DFT results

Compound, Space group, System, Method, Remark, Result
Pd3CuAl4, P4/mmm, -, DFT-r2SCAN, -, palladium 4d density of states at the Fermi energy per eV per palladium atom 0.18; copper 3d density of states at the Fermi energy per eV per copper atom 0.062; aluminum 3p density of states at the Fermi energy per eV per aluminum atom 0.27
Sn2Si3C4Ge, I-4m2, -, DFT-PBEsol, -, atomic volume 14.2 Å³ per atom
rhombohedral CsAgRu₂O₈, "R-3, rhombohedral", -, DFT-r2SCAN, -, enthalpy of formation -0.92 eV atom⁻¹
monoclinic MgLu₂TiO₆ (010) surface, "P2₁/c, monoclinic", 11.1 Å thin film, DFT-r2SCAN, -, surface ionisation energy 6.32 eV
a-LaAlOx (La:Al = 85:15), -, -, r2SCAN+rVV10, a learned potential made the glass, Born effective charge averaged over Al atoms 2.60 e; Born effective charge averaged over La atoms 4.01 e; Born effective charge averaged over O atoms -2.53 e
SrMg2Pd, Cmcm, -, "r2SCAN, from the Fermi surface", -, average plasma frequency 4.41 eV
HfZrO4, Pc, "Al on Zr's site next to W on Hf's site, an ordered alloy", PBE0, some electrons of Al_Zr–W_Hf(-4) may be the host's own; some electrons of W_Hf(-3) may be the host's own, association energy for Al_Zr′ + W_Hf′′′ ⇌ (Al_Zr–W_Hf)′′′′ (positive = bound) -0.17 eV
orthorhombic TiSnO₄, "Cmmm, orthorhombic", conduction electrons, r2SCAN + spin-orbit coupling, -, maximum power factor divided by relaxation time at 300 K 3.3 ×10¹⁰ W/(m K² s); maximum power factor divided by relaxation time at 600 K 8.8 ×10¹⁰ W/(m K² s); maximum power factor divided by relaxation time at 900 K 16 ×10¹⁰ W/(m K² s)
tetragonal AgPuMo₂O₈, "I-4, tetragonal", -, DFT-r2SCAN, -, energy above the ground-state hull 13 meV per atom; energy of cohesion 5.60 eV atom⁻¹; theoretical density 6.94 g cm⁻³; formation enthalpy with spin-orbit coupling -2.243 eV atom⁻¹
tetragonal CaRuRhAs₂, "I-4m2, tetragonal", -, DFT-r2SCAN, -, EFG Vzz (Ca) -1.19 ×10²¹ V/m²; asymmetry parameter of the electric field gradient at Ca 0.00; abs(CQ) for Ca 1.17 MHz; highest NQR transition frequency for Ca 0.251 MHz; EFG Vzz (Rh) 1.66 ×10²¹ V/m²; asymmetry parameter of the electric field gradient at Rh 0.00
rhombohedral TlPuTe₂, "R-3m, rhombohedral", -, r2SCAN+rVV10, -, magnetic moment per atom 1.25 μ_B/atom
tetragonal KNa₂CuH₄, "I-4, tetragonal", -, DFT-r2SCAN, -, energy above the ground-state hull 89 meV per atom; energy of cohesion 2.18 eV atom⁻¹; theoretical density 2.08 g cm⁻³